At the GGA-PBEsol level, CuAuSn8 (C222) (+1.6% biaxial strain in the (010) plane, other dimensions held) shows an energy relative to the unstrained structure of 4.538 meV/atom and an average in-plane stress (tensile positive) of 2.106 GPa.
At the optPBE-vdW level, BeCdSeTe (Pmm2) (+1.5% biaxial strain in the (100) plane) shows an energy relative to the unstrained structure of 3.440 meV/atom and an average in-plane stress (tensile positive) of 1.460 GPa.
According to PET-OMat-S (machine-learned potential), CoGaAl2 (Cmcm) (-3% biaxial strain in the (010) plane, other dimensions held) has an energy relative to the unstrained structure of 19.08 meV/atom and an average in-plane stress (tensile positive) of -7.696 GPa.
At the r²SCAN level, GeSi5N8 (F-43m) (+1.6% uniaxial strain along [111], other dimensions held) shows an energy relative to the unstrained structure of 5.018 meV/atom and a uniaxial stress (tension positive) of 11.68 GPa.
According to PET-OMAD-S (machine-learned potential), Bi2WO6 (C2/m) (-3% biaxial strain in the (100) plane) has an energy relative to the unstrained structure of 20.73 meV/atom and an average in-plane stress (tensile positive) of -8.209 GPa.
According to MEAM (force field), B19 MoPt (+1.2% shear strain between [010] and [001]) has an energy relative to the unstrained structure of 0.343 meV/atom and a shearing stress of 0.634 GPa.
According to r²SCAN, AgHg2InSe4 (I-42m) (-1% biaxial strain in the (001) plane) has an energy relative to the unstrained structure of 0.694 meV/atom and an average in-plane stress (tensile positive) of -0.376 GPa.
According to GGA-PBEsol, CsCl-type KH (Pm-3m) (+2.4% biaxial strain in the (001) plane) has an energy relative to the unstrained structure of 3.093 meV/atom and an average in-plane stress (tensile positive) of 1.183 GPa.
According to r²SCAN, kesterite copper zinc germanium sulfide (-3% biaxial strain in the (110) plane) has an energy relative to the unstrained structure of 16.85 meV/atom and an average in-plane stress (tensile positive) of -4.932 GPa.
At the GGA-PBEsol level, Mg3Pb4S3Se4 (R3m) (+3.38% shear strain between [11-20] and [0001]) shows an energy relative to the unstrained structure of 3.662 meV/atom and a shearing stress of 1.467 GPa.
According to PET-OMAD-S (machine-learned potential), CsK2ScP2O8 (P-3m1) (+1.2% uniaxial strain along [11-20]) has an energy relative to the unstrained structure of 0.894 meV/atom and a uniaxial stress (tension positive) of 1.608 GPa.
At the PET-OMat-S (machine-learned potential) level, Co2NiAl (Fm-3m) (-0.8% uniaxial strain along [111]) shows an energy relative to the unstrained structure of 0.837 meV/atom and a uniaxial stress (tension positive) of -2.997 GPa.
According to GGA-PBEsol, LiAgGa2S4 (I-42m) (-1.2% biaxial strain in the (001) plane) has an energy relative to the unstrained structure of 1.641 meV/atom and an average in-plane stress (tensile positive) of -1.052 GPa.
At the GGA-PBEsol level, NaYSeTe (I212121) (+0.8% biaxial strain in the (001) plane) shows an energy relative to the unstrained structure of 0.931 meV/atom and an average in-plane stress (tensile positive) of 0.597 GPa.
According to EAM (force field), CuAl2-type Ta2Ni (I4/mcm) (+2% biaxial strain in the (100) plane, other dimensions held) has an energy relative to the unstrained structure of 12.63 meV/atom and an average in-plane stress (tensile positive) of 6.336 GPa.
According to mBEEF, AuRhSe2 (P63/mmc) (+4.5% shear strain between [0001] and [11-20]) has an energy relative to the unstrained structure of 2.359 meV/atom and a shearing stress of 0.757 GPa.
At the GFN1-xTB (tight binding) level, Sn3Ge2 (Imm2) (-1.5% uniaxial strain along [001]) shows an energy relative to the unstrained structure of 0.821 meV/atom and a uniaxial stress (tension positive) of -0.564 GPa.
At the PET-OMat-S (machine-learned potential) level, Ag3LaGa2O6 (C2/m) (-1% uniaxial strain along [100]) shows an energy relative to the unstrained structure of 0.560 meV/atom and a uniaxial stress (tension positive) of -1.235 GPa.
At the r2SCAN+D3(BJ) level, BaAgBi (P63/mmc) (+3% biaxial strain in the (11-20) plane) shows an energy relative to the unstrained structure of 12.29 meV/atom and an average in-plane stress (tensile positive) of 2.049 GPa.
At the PET-OMat-S (machine-learned potential) level, In4Ga2As3Sb3 (P3m1) (-1% uniaxial strain along [1-100]) shows an energy relative to the unstrained structure of 0.481 meV/atom and a uniaxial stress (tension positive) of -0.505 GPa.
According to GGA-PBEsol, Mg6GeO8 (Fm-3m) (+1.6% biaxial strain in the (001) plane) has an energy relative to the unstrained structure of 4.104 meV/atom and an average in-plane stress (tensile positive) of 4.222 GPa.
At the MACE-MPA-0 (machine-learned potential) level, ZrGe2O6 (P-31m) (+2.25% shear strain between [11-20] and [0001]) shows an energy relative to the unstrained structure of 2.134 meV/atom and a shearing stress of 2.804 GPa.
According to rVV10, Sn3S2Se4 (Cm) (+1.5% biaxial strain in the (001) plane, other dimensions held) has an energy relative to the unstrained structure of 3.096 meV/atom and an average in-plane stress (tensile positive) of 1.226 GPa.
According to SevenNet-l3i5 (machine-learned potential), Nb2MoCo (P4/mmm) (+3.6% uniaxial strain along [001], other dimensions held) has an energy relative to the unstrained structure of 14.11 meV/atom and a uniaxial stress (tension positive) of 7.538 GPa.
At the MACE-MPA-0 (machine-learned potential) level, Sn5S2Se2Te (R3m) (+0.8% biaxial strain in the (10-10) plane) shows an energy relative to the unstrained structure of 0.264 meV/atom and an average in-plane stress (tensile positive) of 0.593 GPa.
According to GFN1-xTB (tight binding), InGa2Al3As6 (P3m1) (+1.6% uniaxial strain along [11-20], other dimensions held) has an energy relative to the unstrained structure of 0.168 meV/atom and a uniaxial stress (tension positive) of 1.504 GPa.
At the GGA-PBEsol level, rutile tin dioxide (P42/mnm) (+3.6% uniaxial strain along [001], other dimensions held) shows an energy relative to the unstrained structure of 17.97 meV/atom and a uniaxial stress (tension positive) of 12.79 GPa.
At the PET-OMat-S (machine-learned potential) level, Cs2TlCl5 (I4mm) (+1.5% uniaxial strain along [110]) shows an energy relative to the unstrained structure of 0.099 meV/atom and a uniaxial stress (tension positive) of 0.048 GPa.
According to r2SCAN+D3(BJ)-ATM, lithium oxide (Li2O) (P42/mnm) (-1.2% biaxial strain in the (110) plane) has an energy relative to the unstrained structure of 1.848 meV/atom and an average in-plane stress (tensile positive) of -2.763 GPa.
At the PET-OMat-S (machine-learned potential) level, dinickel germanide (Ni2Ge) (P63/mmc) (+0.5% biaxial strain in the (11-20) plane) shows an energy relative to the unstrained structure of 0.393 meV/atom and an average in-plane stress (tensile positive) of 1.032 GPa.
According to MACE-MPA-0+D3(BJ) (machine-learned potential), magnesium telluride (MgTe) (F-43m) (+2.4% biaxial strain in the (001) plane, other dimensions held) has an energy relative to the unstrained structure of 10.08 meV/atom and an average in-plane stress (tensile positive) of 1.898 GPa.
At the PET-OMat-S+D3(BJ) (machine-learned potential) level, ferroelectric lithium tantalate (+3% biaxial strain in the (0001) plane) shows an energy relative to the unstrained structure of 12.92 meV/atom and an average in-plane stress (tensile positive) of 6.190 GPa.